Simulation summary

1. ZnPuF6·3H2O (P-1): r²SCAN+U site moments (Pu) 3.56 μB
2. CePaN2Se (I4mm): r2SCAN meta-GGA site moments (Ce) 0.76 μB, site moments (Pa) 0.09 μB
3. AuSiF6 (P-1): r²SCAN+rVV10 site moments (Au) 0.63 μB
4. Ce2Th3O9 (I-4m2): r²SCAN+U site moments (Ce) 0.88 μB
5. Sc7Fe2Te2 (Imm2): r2SCAN meta-GGA site moments (Fe) 2.27 μB
6. FePd4Au3 (P4/mmm): r2SCAN meta-GGA site moments (Fe) 3.44 μB
7. ZrFe4Cu (F-43m): r2SCAN meta-GGA site moments (Zr) -0.59 μB, site moments (Fe) 2.57 μB
8. BaCa2Ga (Cmcm): r2SCAN meta-GGA site moments (Ba) 0.09 μB, site moments (Ca) 0.06 μB
9. CoNi2Ir (I-4m2): r2SCAN meta-GGA site moments (Co) 2.14 μB, site moments (Ir) 0.87 μB
10. La3Sc2Ge3 (P63/mcm): r2SCAN meta-GGA site moments (La) 0.17 μB, site moments (Sc) 0.43 μB, site moments (Ge) -0.06 μB
11. CsEuBr3 (Pnma): r²SCAN+rVV10 site moments (Eu) 6.89 μB
12. Cu3Mn3O8 (R-3m): r²SCAN+U site moments (Mn) 3.14 μB